Q: What does r2SCAN give for TiV₅Mo₄ (space group P4/mmm)?
A: The energy above hull (E_hull) is 33 meV/atom, the cohesive energy Ec is 5.14 eV/atom, the DOS at the Fermi level is 0.89 per eV per atom, the bare electronic specific heat coefficient γ is 20.9 mJ/(mol K²) and the mass density is 7.85 g/cm3.